TaZrN2 (#123) | MACE-MPA-0 (machine-learned potential) | cell volume V (Z = 1) 46.25 Å³ | volume per atom 11.56 Å³
Sb2SSe2 (#8) | PET-OMat-S+D3(BJ) (machine-learned potential) | volume of the unit cell 256.6 Å³ | number of formula units Z 2 | volume per atom 25.66 Å³
YSi2N3 (#32) | r2SCAN | unit cell volume 923.0 Å³ | number of formula units Z 12
ThPd2Si2 (#139) | r2SCAN | unit-cell volume 178.5 Å³ | number of formula units Z 2 | volume per atom 17.85 Å³
In3GaTe4 (#63) | PET-MAD-S 1.6 (machine-learned potential) | cell volume 1040 Å³ | number of formula units Z 4
Tb2(O2)3 (R-3c) | r2SCAN | unit cell volume (hexagonal axes, Z = 6) 559.2 Å³
PbGe2SeTe2 (#139) | r2SCAN | volume of the unit cell (Z = 2) 333.0 Å³
Hf5Sn3S (#193) | r2SCAN | conventional cell volume (18 atoms) 365.4 Å³